According to r2SCAN+rVV10, Os$_2$Y$_{10}$Br$_{15}$ (No. 2) has a convex hull distance ΔE$_{hull}$ of 5 meV/atom, a crystal binding energy relative to isolated atoms of 4.77 eV/atom, a DOS at E$_F$ of 0.11 per eV per atom, a Sommerfeld parameter γ from the bare DOS at E$_F$ of 7.0 mJ/(mol K²), a ρ$_{calc}$ of 5.03 g cm⁻³ and a formation energy per atom including spin-orbit coupling of -1.699 eV/atom.

According to r2SCAN meta-GGA, Ce8CN3Cl4 (R-3m) has a convex hull distance ΔE$_{hull}$ of 0.0 meV/atom, a crystal binding energy relative to isolated atoms of 5.36 eV/atom, a DOS at E$_F$ of 0.72 per eV per atom, a Sommerfeld parameter γ from the bare DOS at E$_F$ of 27.2 mJ/(mol K²) and a ρ$_{calc}$ of 6.54 g cm⁻³.

According to r2SCAN meta-GGA, IrNi$_2$MgC (No. 123) has a convex hull distance ΔE$_{hull}$ of 49 meV/atom, a crystal binding energy relative to isolated atoms of 5.28 eV/atom, a DOS at E$_F$ of 0.32 per eV per atom, a Sommerfeld parameter γ from the bare DOS at E$_F$ of 3.75 mJ/(mol K²), a ρ$_{calc}$ of 9.72 g cm⁻³ and a formation energy per atom including spin-orbit coupling of -0.124 eV/atom.

According to r2SCAN meta-GGA, Sn$_3$Ni$_2$Mg$_3$ (No. 63) has a convex hull distance ΔE$_{hull}$ of 81 meV/atom, a crystal binding energy relative to isolated atoms of 3.20 eV/atom, a DOS at E$_F$ of 0.41 per eV per atom, a Sommerfeld parameter γ from the bare DOS at E$_F$ of 7.76 mJ/(mol K²), a ρ$_{calc}$ of 5.80 g cm⁻³ and a formation energy per atom including spin-orbit coupling of -0.173 eV/atom.

At the r2SCAN meta-GGA level, In$_4$Pt$_2$Pd$_3$ (No. 12) shows a convex hull distance ΔE$_{hull}$ of 87 meV/atom, a crystal binding energy relative to isolated atoms of 4.21 eV/atom, a DOS at E$_F$ of 0.28 per eV per atom, a Sommerfeld parameter γ from the bare DOS at E$_F$ of 5.85 mJ/(mol K²), a ρ$_{calc}$ of 12.46 g cm⁻³ and a formation energy per atom including spin-orbit coupling of -0.498 eV/atom.

According to r2SCAN meta-GGA, Pt$_7$ScP$_2$ (No. 139) has a convex hull distance ΔE$_{hull}$ of 61 meV/atom, a crystal binding energy relative to isolated atoms of 5.78 eV/atom, a DOS at E$_F$ of 0.25 per eV per atom, a Sommerfeld parameter γ from the bare DOS at E$_F$ of 5.8 mJ/(mol K²), a ρ$_{calc}$ of 15.72 g cm⁻³ and a formation energy per atom including spin-orbit coupling of -0.685 eV/atom.

At the r2SCAN meta-GGA level, Zn$_3$Cu$_2$Ca$_4$ (No. 12) shows a convex hull distance ΔE$_{hull}$ of 43 meV/atom, a crystal binding energy relative to isolated atoms of 2.45 eV/atom, a DOS at E$_F$ of 0.51 per eV per atom, a Sommerfeld parameter γ from the bare DOS at E$_F$ of 10.71 mJ/(mol K²) and a ρ$_{calc}$ of 3.81 g cm⁻³.

According to r2SCAN meta-GGA, CuPt$_2$Nb (No. 59) has a convex hull distance ΔE$_{hull}$ of 0.0 meV/atom, a crystal binding energy relative to isolated atoms of 6.03 eV/atom, a DOS at E$_F$ of 0.42 per eV per atom, a Sommerfeld parameter γ from the bare DOS at E$_F$ of 4.00 mJ/(mol K²), a ρ$_{calc}$ of 15.27 g cm⁻³ and a formation energy per atom including spin-orbit coupling of -0.593 eV/atom.

According to r2SCAN meta-GGA, Ga$_2$Pd$_6$P (No. 189) has a convex hull distance ΔE$_{hull}$ of 0.0 meV/atom, a crystal binding energy relative to isolated atoms of 4.36 eV/atom, a DOS at E$_F$ of 0.33 per eV per atom, a Sommerfeld parameter γ from the bare DOS at E$_F$ of 7.11 mJ/(mol K²) and a ρ$_{calc}$ of 10.26 g cm⁻³.

According to r2SCAN meta-GGA, Hf4N3 (I4/mmm) has a convex hull distance ΔE$_{hull}$ of 76 meV/atom, a crystal binding energy relative to isolated atoms of 7.31 eV/atom, a DOS at E$_F$ of 0.42 per eV per atom, a Sommerfeld parameter γ from the bare DOS at E$_F$ of 6.86 mJ/(mol K²), a ρ$_{calc}$ of 13.55 g cm⁻³ and a formation energy per atom including spin-orbit coupling of -1.620 eV/atom.

According to r2SCAN meta-GGA, SrMgAu (Pnma) has a convex hull distance ΔE$_{hull}$ of 0.0 meV/atom, a crystal binding energy relative to isolated atoms of 2.94 eV/atom, a DOS at E$_F$ of 0.57 per eV per atom, a Sommerfeld parameter γ from the bare DOS at E$_F$ of 4.05 mJ/(mol K²), a ρ$_{calc}$ of 6.51 g cm⁻³ and a formation energy per atom including spin-orbit coupling of -0.644 eV/atom.

At the r2SCAN meta-GGA level, IrBa$_2$Ge$_2$ (No. 12) shows a convex hull distance ΔE$_{hull}$ of 78 meV/atom, a crystal binding energy relative to isolated atoms of 4.41 eV/atom, a DOS at E$_F$ of 0.41 per eV per atom, a Sommerfeld parameter γ from the bare DOS at E$_F$ of 4.80 mJ/(mol K²), a ρ$_{calc}$ of 7.04 g cm⁻³ and a formation energy per atom including spin-orbit coupling of -0.608 eV/atom.

At the r2SCAN meta-GGA level, PtV$_2$Ta (No. 40) shows a convex hull distance ΔE$_{hull}$ of 7 meV/atom, a crystal binding energy relative to isolated atoms of 6.22 eV/atom, a DOS at E$_F$ of 0.86 per eV per atom, a Sommerfeld parameter γ from the bare DOS at E$_F$ of 8.08 mJ/(mol K²), a ρ$_{calc}$ of 13.16 g cm⁻³ and a formation energy per atom including spin-orbit coupling of -0.488 eV/atom.

According to r2SCAN meta-GGA, Cu$_2$Pt$_5$Fe (No. 139) has a convex hull distance ΔE$_{hull}$ of 11 meV/atom, a crystal binding energy relative to isolated atoms of 5.34 eV/atom, a DOS at E$_F$ of 0.50 per eV per atom, a Sommerfeld parameter γ from the bare DOS at E$_F$ of 9.52 mJ/(mol K²), a ρ$_{calc}$ of 17.09 g cm⁻³ and a formation energy per atom including spin-orbit coupling of -0.212 eV/atom.

At the r2SCAN meta-GGA level, AlGaIr$_4$Fe$_2$ (No. 123) shows a convex hull distance ΔE$_{hull}$ of 10 meV/atom, a crystal binding energy relative to isolated atoms of 6.01 eV/atom, a DOS at E$_F$ of 0.52 per eV per atom, a Sommerfeld parameter γ from the bare DOS at E$_F$ of 9.76 mJ/(mol K²), a ρ$_{calc}$ of 14.91 g cm⁻³ and a formation energy per atom including spin-orbit coupling of -0.461 eV/atom.

According to r2SCAN meta-GGA, Co7Sn8 (P2/m) has a convex hull distance ΔE$_{hull}$ of 80 meV/atom, a crystal binding energy relative to isolated atoms of 3.86 eV/atom, a DOS at E$_F$ of 0.37 per eV per atom, a Sommerfeld parameter γ from the bare DOS at E$_F$ of 13.1 mJ/(mol K²), a ρ$_{calc}$ of 8.80 g cm⁻³ and a formation energy per atom including spin-orbit coupling of 0.082 eV/atom.